Calculations on CdS/CdS0.75Se0.25 on InP(001) with HSE06 with spin–orbit coupling yield a conduction band offset of CdS0.75Se0.25 with respect to CdS of -0.033 eV, a valence band offset of CdS with respect to CdS0.75Se0.25 of -0.211 eV, a calculated band gap Eg of CdS of 2.092 eV and a calculated band gap Eg of CdS0.75Se0.25 of 1.848 eV.
Calculations on BaCdPCl in R3m with r2SCANh yield a calculated lowest direct bandgap of 2.121 eV.
Calculations on Sc2O3 in Immm with DFT-PBEsol yield an enthalpy of formation of -3.6 eV per atom. In the lab, Sc2O3 (Ia-3) shows a formation enthalpy of -1910.6 kJ/mol.
Calculations on InCu2Ba2 in #65 with DFT-r2SCAN yield a G-modulus of 16.0 GPa, an E of 40.5 GPa, a Poisson ratio of 0.26, a crystal density of 5.76 g/cm³, an inverse volume compressibility of 27.1 GPa and a universal anisotropic index of 1.5.
Calculations on ScCuS2 in #156 with r2SCAN+rVV10 yield a bulk elastic modulus of 94 GPa.
Calculations on fluorine incorporated on the oxygen sublattice (FO) in barium zinc diphosphate in #2 (most favourable growth environment for this defect, position 2i, (x, y, z) = (0.3, 0.65, 0.43)) with r2SCAN with HSE06 band edges yield an energy of defect formation with the Fermi level at the gap centre of 0.58 eV.
With DFT-r2SCAN, we obtain for NiEu2H6 in #139 a real part of the relative permittivity at 633 nm of 2.3 and an imaginary permittivity ε″ at 633 nm of 1.4.
With HISS, we obtain for a free-standing 2D crystal of YHBrI (remark: doubtful) an ionisation energy of 7.1 eV.
Calculations on Ti2NbHfN2 in #6 with PBEsol+DMFT yield a largest long-lived d-shell local moment in the paramagnetic state of 0.065 Bohr magnetons, a largest instantaneous d-electron local moment of 1.706 Bohr magnetons and a m*/m_band of 1.125.
With r2SCAN+U, we obtain for VAlInF6 in #149 a calculated energy band gap of 2.2 eV.
With DFT-r2SCAN, we obtain for ScZr2Zn5 in I4/mmm a ħω_p (intraband, unscreened) of 3.25 eV, a minimum principal-axis bare plasma energy ħω_p,min of 2.51 eV, a lowest plasmon energy of 14.51 eV, a solar-weighted absorptance of an optically thick sample of 45 %, a luminous transmittance of a 10 nm thick film of 21 % and a spectral width of the hyperbolic regime of 0.00 eV.
Calculations on melt-quenched amorphous Si0.78La0.16B0.06O0.868N0.682 with r2SCAN+rVV10 (remark: a learned potential made the glass) yield a harmonic lattice specific heat CV at 100 K of 0.192 J/g·K, a harmonic lattice specific heat CV at 150 K of 0.307 J/g·K, a harmonic lattice specific heat CV at 200 K of 0.406 J/g·K, a harmonic lattice specific heat CV at 250 K of 0.491 J/g·K, a harmonic lattice specific heat CV at room temperature of 0.562 J/g·K and a harmonic lattice specific heat CV at 400 K of 0.669 J/g·K.
With DFT-HSE06, we obtain for a random alloy of Ge0.625Cd0.375Se in Pnma (remark: The cell didn't keep the structure that is given, since its atoms moved up to 3.0 Å from their sites and it was strained by 4%, so its values are those of a distorted form) a calculated band-gap energy (incl. SOC) of 1.56 eV.
Calculations on V2LuLaO8 in #119 (under biaxial strain of -0.8% in the (100) plane) with MACE-MPA-0 (machine-learned potential) yield a volume per atom of 14 Å³ per atom.
With r2SCAN+rVV10 with HSE06 band edges, we obtain for an oxygen self-interstitial (O(i)) in palladium(II) iodate in #61 a ZPL (h⁺ capture at q = -1) of 1.62 eV, a Franck-Condon shift dFC for capture of a hole by a center of charge -1 of 0.76 eV, a PL peak position for radiative hole capture by the -1 charge state of 0.86 eV and an emission linewidth at room temperature for hole capture by the -1 charge state of 0.48 eV.
With DFT-r2SCAN, we obtain for KH3FPO4 in #14 a G-modulus of 9.7 GPa, an E of 25.4 GPa, a Poisson ratio of 0.31, a crystal density of 2.20 g/cm³, an inverse volume compressibility of 21.4 GPa and a universal anisotropic index of 1.7.
With DFT-r2SCAN, we obtain for the 193Ir Mössbauer spectrum of IrPt in R-3m a δ(Ir) relative to metallic Ir of -0.11 mm/s.
With DFT-r2SCAN, we obtain for Cr5B in #63 an enthalpy of formation of -0.1 eV per atom.
Calculations on V2O9Se2 in #14 with r2SCAN+rVV10 yield a dNN(V–O) of 1.57 angstrom and a dNN(Se–O) of 1.70 angstrom.
With DFT-r2SCAN, we obtain for a Sr3Nb electrode on HfO2 (remark: a learned potential made the glass; this method failed a lab check: effective work function on HfO₂) an effective workfunction Φ_eff of 3.253 eV.
Calculations on Pm-3m VRh3(111) on I41/amd NbBO4(110) with r2SCAN+rVV10 yield a smallest cross-interface atomic separation of 1.90 angstrom.
Calculations on Fe2Mn in #63 with DFT-r2SCAN yield a net magnetic moment μ of 0.0 Bohr magnetons per atom.
Calculations on NiO in Fm-3m with DFT-HSE06 yield an enthalpy of formation of -1.5 eV per atom. When it is measured, the formation enthalpy is -57.5 kcal/mol (298 K).
Calculations on Al3TiHf2 in #194 with DFT-r2SCAN yield a net magnetic moment μ of 0.1 Bohr magnetons per atom.